Calculated properties

crystal  symmetry  method  cell volume [Å³]  number of formula units Z  volume per atom [Å³]
MgZn7S4O4  Cm, no. 8  LDA  476.2  2  14.88